First-principles data

| crystal | symmetry | theory | result |
|---|---|---|---|
| La2CuSe | Cmcm | r²SCAN+rVV10 | mean atoms-in-molecules (AIM) basin volume for La 25.2 Å^3; mean atoms-in-molecules (AIM) basin volume for Cu 25.7 Å^3; mean atoms-in-molecules (AIM) basin volume for Se 31.8 Å^3 |
| CdI2-type SiS2 | P-3m1 | B3LYP | theoretical electronic band gap 2.81 eV |